Computed values

[r²SCAN+rVV10] non-crystalline Si₀.₄₆Te₀.₅₄ (remark: a learned potential made the glass): mean Born charge (Si) = 1.15 e, mean Born charge (Te) = -0.98 e
[r2SCAN] ScRuGa3 [Pm-3m]: plasma frequency = 3.65 eV, rms Fermi velocity = 5.65 ×10⁵ m/s, resistivity times mean free path = 21.8 ×10⁻¹⁶ Ω m²
[r²SCAN+rVV10] SbS₂ [C2/m, monoclinic]: mean Bader charge (Sb) = 1.27 e, mean Bader charge (S) = -0.64 e
[r2SCAN] BaPd2Zn [R-3m]: states at the Fermi level per eV per atom of its element (Ba 5d) = 0.50, states at the Fermi level per eV per atom of its element (Pd 4d) = 0.14, states at the Fermi level per eV per atom of its element (Zn 3d) = 0.010
[SCAN] ZnRu₂Nb [Fm-3m, cubic]: formation energy = -0.34 eV per atom
[r2SCAN] CuPd₃Mg₂ [P4/mmm, tetragonal]: electrons per atom (filled shells, Pd 4d) = 9.6, band centre from the Fermi level (filled shells, Pd 4d) = -3.18 eV, electrons per atom (filled shells, Cu 3d) = 9.8, band centre from the Fermi level (filled shells, Cu 3d) = -2.20 eV
[r²SCAN, against HSE06's band edges] SnSr₂SiN₄ [P2₁, monoclinic], Na_{Sr} defect: dopant acceptor level above the valence-band top = 0.57 eV, defect's deepest level, from the nearer band edge = 0.57 eV
[HSE06+D3] Hf₂Se₃S₃ [Pm, monoclinic]: formation energy = -1.27 eV per atom
[r²SCAN+rVV10] Cd₄S₃O [P-43m, cubic]: hole mass (harmonic mean over directions) = 0.285 m_e
[r²SCAN + spin-orbit coupling] C₁₄H₂₂N₈O₁₂ [P-1, triclinic]: valence spin splitting = 0.00 meV, valence spin splitting coefficient α = 0.00 eV Å, conduction spin splitting = 0.00 meV, conduction spin splitting coefficient α = 0.00 eV Å
[r²SCAN+rVV10 with HSE06 band edges] Sn₂CdMgAs₄ [I-4, tetragonal], V_{Mg} defect: unpaired electrons (charge +1) = 1, unpaired electrons (charge 0) = 0.00, unpaired electrons (charge -2) = 0.00
[r²SCAN+rVV10] Bi₂SrTe₄ [R-3m, rhombohedral], at 300 K: median free path (heat carriers) = 29 nm, median speed (heat carriers) = 1.3 km/s, median lifetime (heat carriers) = 22 ps
[r²SCAN+U+rVV10 shifted to the HSE06 gap] VCs₂I₂Br₄ [I4/mmm, tetragonal]: calculated onset above band gap = 0.32 eV, onset of direct absorption at 10 per μm = 1.64 eV, direct absorption at 589 nm = 3.6 per μm, efficiency of an ideal solar cell 0.5 μm thick by direct absorption = 24.4 %
[r2SCAN] InPt₂Mg₃ [Cmmm, orthorhombic]: colour CIELAB (L*) = 82, colour CIELAB (a*) = 1, colour CIELAB (b*) = 3, colour CIELAB (C*) = 3
[r²SCAN+rVV10] Er₃CeCs₃Se₈ [R-3m, rhombohedral]: formation energy = -2.00 eV per atom
[r2SCAN] MoLa₂SiO₈ [P2₁/c, monoclinic]: electrons per atom (filled shells, Si 3p) = 0.9, band centre from the valence band top (filled shells, Si 3p) = -3.55 eV, electrons per atom (filled shells, O 2p) = 4.8, band centre from the valence band top (filled shells, O 2p) = -2.44 eV